Within AM05, K2CdSnS4 (C2) is found to have a volume of the unit cell (16 atoms) of 466.6 Å³.
Within r2SCAN meta-GGA, InNi2 (P63/mmc) is found to have a cell volume of 164.4 Å³, a number of atoms in the cell of 12 and a volume per atom of 13.70 Å³.
CeLaNiO4 (I4mm) was studied in PET-OMat-S (machine-learned potential) (remark: doubtful: it relaxed to a cell whose proportions differ from the given one's by over 8%), where its unit cell volume (Z = 2) equals 189.8 Å³.
Within PET-OMat-S (machine-learned potential), Ir3ZnGa2 (P4/mmm) is found to have a unit cell volume (6 atoms) of 84.84 Å³ and a volume per atom of 14.14 Å³.
Within GGA-PBEsol, monoclinic Cu2GeS3 is found to have a conventional cell volume of 430.2 Å³ and a number of atoms in the cell of 24.
IrRhZn2 (R-3m) was studied in r2SCAN meta-GGA, where its volume of the unit cell (hexagonal axes) equals 164.8 Å³, its number of formula units Z equals 3 and its volume per atom equals 13.73 Å³.
ordered In0.5Ga0.5Sb (R3m) was studied in PET-MAD-S 1.6 (machine-learned potential), where its unit cell volume (hexagonal axes) equals 767.4 Å³, its number of atoms in the cell equals 24 and its volume per atom equals 31.98 Å³.
Within r2SCAN+rVV10, BaSSe2Zr (Pnma) is found to have a cell volume of 524.0 Å³, a number of formula units Z of 4 and a volume per atom of 26.20 Å³.
Within BEEF-vdW, Ge2Zr (P21/m) is found to have a volume of the unit cell of 111.4 Å³ and a number of atoms in the cell of 6.
Within optB88-vdW, delafossite CuO2Y (R-3m) is found to have a unit cell volume (hexagonal axes, 12 atoms) of 187.0 Å³.
Within PBE+D3, Al3InSb4 (P-43m) is found to have a volume of the conventional unit cell of 250.7 Å³, a number of formula units Z of 1 and a volume per atom of 31.33 Å³.
CCdSeZr (P3m1) was studied in GGA-PBE, where its cell volume V (Z = 1) equals 93.65 Å³ and its volume per atom equals 23.41 Å³.
AlAs3GaIn (P3m1) was studied in GGA-PBEsol, where its conventional cell volume equals 147.7 Å³, its number of formula units Z equals 1 and its volume per atom equals 24.62 Å³.
ordered Hf0.2Zr0.8O2 (R-3m) was studied in GGA-PBEsol, where its unit cell volume (hexagonal axes) equals 485.8 Å³ and its number of atoms in the cell equals 45.
Within rMS-RPBEl, In3SbTe2 (P-3m1) is found to have a cell volume (Z = 1) of 176.5 Å³.
Within GGA-PBEsol, C2Mo2NbTa (P3m1) is found to have a volume of the conventional unit cell of 77.78 Å³, a number of formula units Z of 1 and a volume per atom of 12.96 Å³.